DFT results

- Fe$_8$Al$_3$B$_6$ in Cmmm: r2SCAN unit cell volume (34 atoms) 322.0 Å³